crystal; symmetry; case; functional; remark; result; measured
yttrium iridium germanide Y₂IrGe; P2₁/m, monoclinic; -; r²SCAN; -; bulk modulus 96 GPa; -
ordered Ga₀.₅Al₁.₅O₃; R3̄, rhombohedral; Alᵢ; r²SCAN with HSE06 band edges; further charges may be stable; "(3+/+) charge transition level above the VBM 5.35 eV; (3+/+) charge transition level below the CBM 1.53 eV"; -
Ag₂Ba₂SeTeH₂; P4mm, tetragonal; on the lattice of Ba2Ag2SeTeF2; PET-MAD-S 1.6+D3(BJ) (machine-learned potential); -; lowest optical phonon frequency at Γ (imaginary shown as negative) 51.86 cm^-1; -
barium tin oxide Ba₄Sn₂O; P2₁/m, monoclinic; (001)-oriented surface, top layer 2 Ba, then Sn; r²SCAN; -; directionally averaged tensile surface stress 0.7 N/m; -
rubidium scandium fluoride RbSc₂F₇; Cmmm, orthorhombic; -; DD-PBE0; -; theoretical band gap Eg 11.5 eV; -
Ag-In-Al compound Ag₈In₂Al; C2/m, monoclinic; -; r²SCAN; -; heat of formation 0.0 eV atom⁻¹; -
Ti-Ni-Ga compound Ti₆Ni₇Ga₁₆; Fm3̄m, cubic; -; r²SCAN; -; "wavelength of the dip in R(λ) 400 nm; dip reflectance 37 %"; -
Ti-Pd compound Ti₄Pd; I4/mmm, tetragonal; Nb_{Ti} (next to 1 Pd and 13 Ti), 1 in 20; PBEsol; -; density of states N(E) averaged over approximately EF ± 0.4 eV 1.235 states/eV per atom; -
glassy Hf₀.₅₃Ta₀.₂₅Si₀.₂₂O₂.₁₂₅; -; -; r²SCAN+rVV10; a learned potential made the glass; "ρ 7.293 g/cc; elastic modulus (E) 107.979 GPa; ⟨CN_cation⟩ 5.646; mean bond length ⟨d⟩ 1.994 angstrom; formation energy relative to the pure elements -3.346 eV atom⁻¹"; -
layered perovskite VSr₂O₄; -; element: V; PBEsol+U+V (U and V by linear response); -; PBEsol+U+V max. site moment 0.79 μ_B; -
rubidium lanthanum bismuth sulfide Rb₄La₃BiS₈; R3̄m, rhombohedral; -; r²SCAN+rVV10; -; "Bader partial charge averaged over Rb sites 0.80 e; Bader partial charge averaged over La sites 1.92 e; Bader partial charge averaged over Bi sites 1.38 e; Bader partial charge averaged over S sites -1.29 e"; -
zinc sulfide ZnS; R3m, rhombohedral; -; HSE06; -; theoretical band gap Eg 3.4 eV; ZnS (cubic, F-43m): band gap = 3.68 eV (298 K)
cesium scandium tin iodide CsScSnI₆; P312, trigonal; -; r²SCAN+rVV10; -; "n-type DOS effective mass 20 m₀; CB effective density of states at 300 K 2.2e+21 cm⁻³; energy separation to the next conduction band 0.00 eV; hole mass 7.3 m₀; valence-band density-of-states effective mass 14 m₀; effective density of states for holes at T = 300 K 1.3e+21 cm⁻³"; -
HoPO₄; I4₁/amd, tetragonal; -; r²SCAN; -; "hole effective mass in the ab plane 2.3 m₀; c-axis hole mass mh,c 8.2 m₀"; -
indium niobium oxide InNbO₄; Pnc2, orthorhombic; at 600 K; r²SCAN; -; "κL,a 5.1 W/(m·K); LTC along the b-axis 4.6 W/(m·K); κL,c 3.4 W/(m·K)"; -
lithium yttrium hafnium sulfide Li₃Y₃HfS₈; R3̄m, rhombohedral; -; r²SCAN; -; "one-dimensional r.m.s. amplitude of vibration of lithium atoms at 298 K 0.187 angstrom; one-dimensional r.m.s. amplitude of vibration of yttrium atoms at 298 K 0.093 angstrom; one-dimensional r.m.s. amplitude of vibration of hafnium atoms at 298 K 0.090 angstrom; one-dimensional r.m.s. amplitude of vibration of sulfur atoms at 298 K 0.092 angstrom"; -